First-principles data

When monoclinic ordered Sr0.5Ca0.5Se2 (P2/c) is calculated with DFT-PBEsol, the volume of the conventional unit cell is 329.6 Å³, the number of atoms in the cell is 12 and the volume per atom is 27.47 Å³.